DFT results

Within PBE, MgCd2Zn2CoO6 (space group Cm) (remark: another spin order may be lower) is found to have a total spin moment of 3.18 μB/formula unit.
α-CaCr2O4 was studied in r2SCAN+rVV10, where its total spin moment equals 0.00 μB/formula unit.
SrCuCo2F8 (space group Cmmm) was studied in PBEsol+U (remark: other calculations of this phase find no net moment), where its total spin moment equals 7.00 μB/formula unit.
RhCo4 (space group I4/mmm) was studied in PW91 (remark: another spin order may be lower), where its total spin moment equals 7.03 μB/formula unit.
Within MS2, PdMn (space group P4/mmm) is found to have a total spin moment of 0.00 μB/formula unit.
Within r2SCAN, Mn2TlAsTe (space group Cmcm) is found to have a total spin moment of 0.00 μB/formula unit.
Within HSE06, Ti3Sn7O20 (space group Cmmm) is found to have a total spin moment of 0.00 μB/formula unit.
Within r2SCAN+D4, S2F2 (space group C2) is found to have a total spin moment of 0.00 μB/formula unit.
Within r2SCAN+rVV10, PbUF6 (space group Fm-3m) (remark: the magnetic order is undecided) is found to have a total spin moment of 2.0 μB/formula unit.